First-principles data

Formula & Symmetry & Method & Remark & Result \\
\hline
ScMoI2Br4 & Pmma & r2SCAN+rVV10 & - & unit cell volume 524.3 Å³; number of atoms in the cell 16 \\
PaNpO₄ & P4/mmm & r²SCAN & - & cell volume V (Z = 1) 81.42 Å³ \\
Cs2Zr9Ru12Al5Sn2 & P-4m2 & PBEsol & - & volume of the unit cell 588.0 Å³; number of atoms in the cell 30 \\
TiPt₂Ni & I4̄m2 & LDA & - & unit cell volume 108.1 Å³; number of formula units Z 2 \\
Au₄AgGa & Cmmm & r2SCAN+rVV10 & - & unit cell volume 202.7 Å³; number of atoms in the cell 12 \\
NiReO₄ & Cmmm & r2SCAN+U & - & cell volume V 127.1 Å³; number of formula units Z 2 \\
Rb2NaRhI4Br2 & C2/m & PET-OMat-S (machine-learned potential) & - & unit cell volume 833.6 Å³; number of formula units Z 2; volume per atom 41.68 Å³ \\
V3Au5 & Amm2 & PBEsol & doubtful & cell volume 251.7 Å³; number of atoms in the cell 16 \\
Ga2AlP3 & P3m1 & GFN1-xTB (tight binding) & - & cell volume V (Z = 1) 132.7 Å³ \\
CaLaPdZn2 & C2 & HISS & - & volume of the unit cell (Z = 2) 231.4 Å³ \\
Rb₂ZrO₃ & C2/m & r2SCAN+rVV10 & - & unit cell volume 402.7 Å³; number of formula units Z 4 \\
LaNi₂B₂C & I4/mmm & PET-OMat-S (machine-learned potential) & - & unit cell volume (12 atoms) 140.5 Å³ \\
Fe₂ScO₆ & P3̄1m & PBE & - & conventional cell volume (Z = 1) 92.16 Å³; volume per atom 10.24 Å³ \\
C₈H₂I₄O₄ & C2/m & r2SCAN+D3(BJ) & - & unit cell volume (36 atoms) 729.8 Å³ \\
HfTi₂Re & Immm & r²SCAN & - & conventional cell volume 140.6 Å³; number of formula units Z 2; volume per atom 17.57 Å³ \\
Ga2Ge2TeS & P2/m & r2SCAN+D3(BJ) & - & cell volume V 300.1 Å³; number of formula units Z 2 \\
Hf₃Nb₃Pt₂ & Pmm2 & r2SCAN+SOC & - & cell volume V 145.9 Å³; number of formula units Z 1 \\
LaReSi2 & Cmcm & SOGGA & - & unit cell volume 300.2 Å³; number of atoms in the cell 16 \\
LaBiAl₂O₆ & Imm2 & SevenNet-0+D3(BJ) (machine-learned potential) & - & conventional cell volume (20 atoms) 217.4 Å³ \\
NiRh3Ag2Cu6 & I4mm & r²SCAN & - & cell volume V (Z = 2) 313.2 Å³ \\
Ca₃MgGe₆ & Pm & HISS & - & unit-cell volume 264.4 Å³; number of atoms in the cell 10 \\
defect chalcopyrite HgIn₂Te₄ & - & MS2 & - & volume of the unit cell (14 atoms) 492.4 Å³ \\
ZrNb₆Al₅ & P6/mmm & r²SCAN & - & volume of the unit cell (Z = 1) 208.9 Å³ \\
Ba₂CeSnS₆ & P2₁/c & r2SCAN+rVV10 & - & volume of the conventional unit cell (Z = 2) 528.2 Å³ \\